DFT results

1. TaNiP (Pnma), (100) surface, 6.0 Å film: PBEsol+DMFT γ 5.400 mJ/(mol K²)
2. YMg5Cu2 (#71): DFT-r2SCAN E above hull 46 meV per atom, E_coh 2.64 eV atom⁻¹, density of states at the Fermi level 0.51 per eV per atom, bare Sommerfeld coefficient 9.60 mJ/(mol K²), volumetric mass density 3.42 g/cm3
3. Ba2CoNi4Ge4 (#12): DFT-r2SCAN E above hull 43 meV per atom, E_coh 4.34 eV atom⁻¹, density of states at the Fermi level 0.58 per eV per atom, bare Sommerfeld coefficient 15.1 mJ/(mol K²), volumetric mass density 6.71 g/cm3
4. MoVTe4 (P-6m2), -1.5% uniaxial strain along [1-100]: PBEsol+DMFT γ 19.560 mJ/(mol K²)